Task: estimate the r²SCAN result for CsCu3Si4O12 (#12) (remark: the magnetic order is undecided).
Answer: net magnetisation 4.0 μB per formula unit

Q: What does r²SCAN give for W2MoMn5B2 (P4/mbm)?
A: The net magnetisation is 0.00 μB per formula unit.

Task: estimate the GGA-PBEsol result for CoNiCu (#156) (remark: other calculations of this phase find no net moment).
Answer: net magnetisation 2.14 μB per formula unit

Task: estimate the r²SCAN result for CuGePS (Pmn21).
Answer: net magnetisation 0.00 μB per formula unit

Q: What does GGA-PBEsol give for Sc3ZrN4 (Cmmm)?
A: The net magnetisation is 0.00 μB per formula unit.

Q: What does r2SCAN+rVV10 give for Tl2Pu2HfSe6 (#12)?
A: The net magnetisation is 10.00 μB per formula unit.

Task: estimate the r2SCAN+U+rVV10 result for Ca2TaMoO6 (#11).
Answer: net magnetisation 0.00 μB per formula unit

Task: estimate the r²SCAN result for MgAu2Ga (P63/mmc).
Answer: net magnetisation 0.00 μB per formula unit

Q: What does optPBE-vdW give for Sc4ZrTaCo6 (#139) (remark: another spin order may be lower)?
A: The net magnetisation is 3.00 μB per formula unit.

Task: estimate the r²SCAN result for Sc2Co4H (R3m).
Answer: net magnetisation 3.86 μB per formula unit

Task: estimate the r2SCAN+rVV10 result for LuHBr2 (#194).
Answer: net magnetisation 0.00 μB per formula unit

Task: estimate the r²SCAN result for BaPbMnO4 (#107).
Answer: net magnetisation 0.00 μB per formula unit